Calculated properties

We ran DFT-PBEsol on orthorhombic ZrMo₅ in Cmmm and found that its mean density of states in a window of roughly ±0.2 eV centred on EF is 0.493 states/eV per atom, its arithmetic mean of the Voigt and Reuss shear moduli is 100.5 GPa, its VRH Young's modulus is 264.4 GPa, its νH is 0.315, its aggregate compressional wave velocity VP is 6.153 km s⁻¹ and its vt (polycrystal) is 3.198 km s⁻¹.
We ran DFT (LDA) on trigonal HfZrS₂Te₂ in P3̄m1 ((0001)-plane biaxial strain: +1.5%) and found that its mean density of states in a window of roughly ±0.2 eV centred on EF is 0.319 states/eV per atom and its half-trace of the in-plane stress tensor (compression negative) is 1.575 GPa.
When hexagonal ZrPdGe in P6̄2m is calculated with AM05, the mean density of states in a window of roughly ±0.2 eV centred on EF is 0.423 states/eV per atom.
When trigonal CaSrZn₂Sn₂ in P3̄m1 is calculated with LAK, the mean density of states in a window of roughly ±0.2 eV centred on EF is 0.176 states/eV per atom.
When a (110)-oriented cubic Ta₂MoFe surface in Fm3̄m (d_slab = 8.8 Å) is calculated with DFT-r2SCAN, the mean density of states in a window of roughly ±0.2 eV centred on EF is 0.788 states/eV per atom.
We ran HISS on a (110)-oriented cubic NbFeIrAl surface in F4̄3m (d_slab = 6.4 Å) and found that its mean density of states in a window of roughly ±0.2 eV centred on EF is 0.296 states/eV per atom, its spin polarization ratio near the Fermi energy is 24.79 % and its maximum spin magnetic moment on a single atom is 2.801 μB.
When MgNb2B6 in P6/mmm is calculated with TPSS, the mean density of states in a window of roughly ±0.2 eV centred on EF is 0.165 states/eV per atom.
When orthorhombic Ti₄ZnCoN₂ in Amm2 ((010)-plane biaxial strain: +2.4%) is calculated with DFT-r2SCAN, the mean density of states in a window of roughly ±0.2 eV centred on EF is 0.600 states/eV per atom, the strain-induced change in total energy is 17.34 meV per atom and the half-trace of the in-plane stress tensor (compression negative) is 9.216 GPa.
When tetragonal Sc₃Cu₄ in I4/mmm ((001)-plane biaxial strain: -1.6%) is calculated with GAM, the mean density of states in a window of roughly ±0.2 eV centred on EF is 0.826 states/eV per atom, the spin polarization ratio near the Fermi energy is 13.31 % and the maximum spin magnetic moment on a single atom is 0.124 μB.
We ran HSE03 on a film with its surfaces parallel to the (001) planes of CoNi₂ (around 10 angstroms thick, outermost nickel swapped out for ruthenium) and found that its mean density of states in a window of roughly ±0.2 eV centred on EF is 0.415 states/eV per atom, its spin polarization ratio near the Fermi energy is -31.03 % and its maximum spin magnetic moment on a single atom is 2.364 μB.
When TiAl3-type TaPd₃ (+3.6% axial strain along [100] at fixed cross-section) is calculated with WC, the mean density of states in a window of roughly ±0.2 eV centred on EF is 0.390 states/eV per atom and the average Fermi velocity is 5.010 10⁵ m/s.
When a (101)-oriented D1a MoNi₄ surface (d_slab = 11.9 Å) is calculated with HISS+SOC, the mean density of states in a window of roughly ±0.2 eV centred on EF is 0.491 states/eV per atom.
When rhombohedral TmAgTe₂ in R3̄m is calculated with DFT-HSE06, the mean density of states in a window of roughly ±0.2 eV centred on EF is 1.176 states/eV per atom, the spin polarization ratio near the Fermi energy is -64.35 % and the maximum spin magnetic moment on a single atom is 1.391 μB.
We ran DFT-PBEsol on orthorhombic Al₂B₃As₃Sb₂ in Imm2 (pressurized to 4 GPa) and found that its mean density of states in a window of roughly ±0.2 eV centred on EF is 0.225 states/eV per atom.
When Ce2Pt4ZnAl3 in P-4m2 is calculated with PBEsol+SOC, the mean density of states in a window of roughly ±0.2 eV centred on EF is 1.504 states/eV per atom, the maximum spin magnetic moment on a single atom is 0.474 μB and the maximum on-site orbital magnetic moment (absolute value) is 0.374 μB.
When a (100)-oriented tetragonal HfNi₂Cu surface in I4/mmm (d_slab = 3.8 Å) is calculated with DFT-PBEsol (remark: doubtful), the mean density of states in a window of roughly ±0.2 eV centred on EF is 1.011 states/eV per atom.